With DFT (LDA), we obtain for GeBiSbSe4 (space group R3m, No. 160) a cell volume V (hexagonal axes, 21 atoms) of 524.4 Å³.
Calculations on Bi2Te2Se (space group Immm) with MACE-MPA-0 (machine-learned potential) yield a cell volume V (10 atoms) of 354.1 Å³ and a volume per atom of 35.41 Å³.
With DFT-r2SCAN, we obtain for LaCo4Ni (space group Cmmm) a unit cell volume (12 atoms) of 176.2 Å³.
With DFT-r2SCAN, we obtain for ZrSnSe4 (space group P-3m1, No. 164) a unit cell volume (Z = 1) of 163.9 Å³ and a volume per atom of 27.32 Å³.
Calculations on Cd2Pb3Sn3S8 (space group Pmm2, No. 25) with PET-OMat-S (machine-learned potential) yield a unit-cell volume (16 atoms) of 397.3 Å³ and a volume per atom of 24.83 Å³.
Calculations on KNiCrF6 (space group F-43m, No. 216) with DFT-PBE yield a cell volume (36 atoms) of 498.2 Å³ and a volume per atom of 13.84 Å³.
With PET-MAD-S 1.6 (machine-learned potential), we obtain for La3Cu2Zn4 (space group C2/m, No. 12) a volume of the unit cell of 393.5 Å³ and a number of atoms in the cell of 18.
Calculations on ordered PbS0.5Se0.5 (space group R-3m, No. 166) with DFT-PBE yield a unit cell volume (hexagonal axes) of 341.1 Å³, a number of atoms in the cell of 12 and a volume per atom of 28.42 Å³.